- TlInCl6 (space group C2), -3.6% biaxial strain in the (001) plane, other dimensions held: HSE06+D3 me* 0.81 mₑ
- orthorhombic MgSiN2 (space group Pna21), +0.8% uniaxial strain along [001]: HSE06 me* 0.36 mₑ
- BaYOsO6 (space group P312): r2SCAN me* 3.60 mₑ
- ordered Ba0.25Sr0.75S (space group Cmmm, orthorhombic): r2SCAN+D4 (remark: doubtful) me* 0.43 mₑ
- Zn2GaV3O11 (space group P-1, triclinic): r2SCAN me* 9.60 mₑ
- Sr6N3Cl2F (space group P-3m1, trigonal): r2SCAN me* 0.54 mₑ
- In5AlP6 (space group P3m1, trigonal): optB88-vdW me* 0.08 mₑ
- yttrium tantalate (space group Cmc21, orthorhombic): PBEsol me* 1.63 mₑ
- Ga4AlP3Sb2 (space group R3m, rhombohedral): HISS me* 0.21 mₑ
- CeIn2PuSe4 (space group P2/m, monoclinic): r2SCAN+rVV10 me* 8.00 mₑ
- beta-oxygen: rVV10 me* 2.98 mₑ
- C7H7N3O6 (space group P-1, triclinic): r2SCAN+rVV10 me* 6.50 mₑ